Computed values

compound & space group & functional & calculated bandgap energy [eV] \\
\hline
CaZrV2O8 & I-4m2 & HSE06 & 3.98 \\